Computed values

Ni4PtZr (F-43m) was studied in PBEsol+DMFT, where its electronic heat capacity coefficient γ equals 23.238 mJ/(mol K²).
MgRu2Y4Zn (R-3m) was studied in DFT (r2SCAN), where its energy above hull equals 61 meV/atom, its cohesive energy equals 4.31 eV/atom, its states at Fermi level equals 0.57 per eV per atom, its unenhanced Sommerfeld coefficient equals 10.80 mJ/(mol K²) and its density equals 6.22 g/cm³.
Within r2SCAN+rVV10, BaBiNa (P-62m) is found to have a vibrational entropy (50 K) of 29.4 J/(mol K), a vibrational entropy (100 K) of 67.2 J/(mol K), a vibrational entropy (200 K) of 114.6 J/(mol K), a vibrational entropy (298 K) of 143.7 J/(mol K), a vibrational entropy (600 K) of 195.3 J/(mol K) and a vibrational entropy (1000 K) of 233.4 J/(mol K).
Cu4S3Tl (P4/mmm) was studied in DFT (r2SCAN), where its energy above hull equals 6 meV/atom, its cohesive energy equals 3.62 eV/atom, its states at Fermi level equals 0.45 per eV per atom, its unenhanced Sommerfeld coefficient equals 8.40 mJ/(mol K²), its density equals 6.58 g/cm³ and its formation energy with spin-orbit coupling equals -0.281 eV/atom.